- Sc3VO6 in R-3: a test of r2SCAN+U's magnetic order (no splitting calculated) (remark: not an altermagnet) mean altermagnetic splitting in HSE06 0.000 eV
- NdCrO3 in Pnma: a study of an altermagnet's splitting in HSE06 (with r2SCAN+U's k-mesh correction) (remark: from a coarse k-mesh) mean altermagnetic splitting in HSE06 0.018 eV
- SrV3O9 in C2221: a test of r2SCAN+U's magnetic order (no splitting calculated) (remark: not an altermagnet) mean altermagnetic splitting in HSE06 0.000 eV
- Mn4SiO10 in P-42_1m: HSE06 mean altermagnetic splitting in HSE06 0.032 eV